DFT results

Formula & Symmetry & Functional & Remark & Result \\
\hline
wurtzite MgS & P63mc & DFT-r2SCAN & - & cell volume V 90.72 Å³; number of formula units Z 2 \\
Heusler Co$_2$FeGa & - & rev-vdW-DF2 & - & cell volume V (Z = 4) 183.5 Å³ \\
CuGaSe$_2$ (copper gallium diselenide) & I4$_1$/amd & DFT-PBEsol & - & cell volume V 284.6 Å³; number of formula units Z 4 \\
Li4Ga3AlGe4 & I-42m & DFT-r2SCAN & - & cell volume V 422.9 Å³; number of formula units Z 2; volume per atom 17.62 Å³ \\
molysite (FeCl3) & R-3 & optB88-vdW & not the ground state & cell volume V (hexagonal axes, Z = 6) 554.4 Å³; volume per atom 23.10 Å³ \\
ordered Ba$_2$Si$_{0.5}$Ge$_{0.5}$Te$_4$ & Pm & DFT-PBEsol & - & cell volume V (14 atoms) 507.0 Å³; volume per atom 36.22 Å³ \\
TiCr5Al2 & P-4m2 & DFT-r2SCAN & - & cell volume V (Z = 1) 99.78 Å³; volume per atom 12.47 Å³ \\
InGa2AlAs4 & P-4m2 & DFT-PBEsol & - & cell volume V 192.4 Å³; number of formula units Z 1; volume per atom 24.05 Å³ \\
ScMg5In6 & Immm & DFT-r2SCAN & - & cell volume V 538.1 Å³; number of formula units Z 2 \\
Mg$_2$IrSn & P6$_3$/mmc & DFT-r2SCAN & - & cell volume V 153.4 Å³; number of formula units Z 2; volume per atom 19.17 Å³ \\
Sr$_4$Au$_3$Bi & I4/mmm & DFT-r2SCAN & - & cell volume V (Z = 2) 474.9 Å³ \\
Y3CoAl3Sn2 & P-62m & DFT-r2SCAN & - & cell volume V (Z = 1) 192.1 Å³ \\
Rb$_2$AmP$_4$O$_{12}$ & I$\bar{4}$ & DFT-r2SCAN & - & cell volume V 597.0 Å³; number of formula units Z 2 \\
PbB2SiO6 & R-3 & MACE-MPA-0 (machine-learned potential) & - & cell volume V (hexagonal axes) 318.4 Å³; number of formula units Z 3; volume per atom 10.61 Å³ \\
Zr$_2$WN$_4$ & P6$_3$/m & DFT-HSE06 & - & cell volume V 506.1 Å³; number of formula units Z 6 \\
ordered In$_{0.25}$Al$_{0.25}$Ga$_{0.5}$Te$_{0.25}$Se$_{0.75}$ & Cm & PET-OMat-S+D3(BJ) (machine-learned potential) & - & cell volume V 436.2 Å³; number of atoms in the cell 16; volume per atom 27.26 Å³ \\